Computed values

r2SCAN run on triclinic Na7Mg8Au7HfSn3Sb2O28 [P1, #1] finished: conventional cell volume = 686.6 Å³, number of atoms in the cell = 56
PBEsol run on LiNbO3-type ZnTiO3 finished: unit-cell volume (hexagonal axes, 30 atoms) = 306.7 Å³